Calculated properties

At the PBEsol level, K4P2Zn (R-3m, #166) shows a volume of the unit cell (hexagonal axes, Z = 3) of 689.4 Å³. According to MACE-MPA-0 (machine-learned potential), Mg4TiSiO8 (F-43m) has a volume of the unit cell (Z = 4) of 577.9 Å³. At the SevenNet-0 (machine-learned potential) level, InTi3Zn2 (P4/mmm, #123) shows a volume of the unit cell (6 atoms) of 101.3 Å³ and a volume per atom of 16.88 Å³. At the PBEsol level, Ni7Ta (P-6m2, #187) shows a volume of the unit cell (8 atoms) of 89.20 Å³.